Calculated properties

tetragonal Cs2 Mg1 Pb1 Se4 (I-42m) by r2SCAN+rVV10 → hole mass (harmonic mean over directions) 0.635 m_e
Cs3Bi3Se5S (Cm) by r2SCAN+D4 (remark: doubtful) → hole mass (harmonic mean over directions) 1.560 m_e
Ta3NbN4O4 (Cm) by DFT-PBEsol (remark: doubtful) → hole mass (harmonic mean over directions) 1.089 m_e
K3Rb3H4F2 (C2) by DFT-PBEsol → hole mass (harmonic mean over directions) 1.376 m_e